First-principles data

CsCl-type PuRu (Pm-3m) by r²SCAN => enthalpy of formation -0.23 eV atom⁻¹
Rh9Zr2Sc5Y4B16 (P6/mmm) by PBEsol => enthalpy of formation -0.85 eV atom⁻¹